{"compound": "β-silicon nitride", "system": "Sb hopping between interstitial positions, 1+ charge state", "method": "r2SCAN", "migration energy along [0 0 1] [eV]": 0.09}